Within r2SCAN+rVV10, orthorhombic As1 Ba1 La1 O1 in No. 26 is found to have an electron density of states mass of 0.39 m_e, an effective density of conduction states at 300 K of 6e+18 per cm³, a distance to the next conduction band of 0.85 eV, a hole mass of 0.37 m_e, a hole density of states mass of 1.0 m_e and an effective density of valence states at 300 K of 2.7e+19 per cm³.

Within PBEsol, GaAsO3 in R3m is found to have a static dielectric constant of 10.1.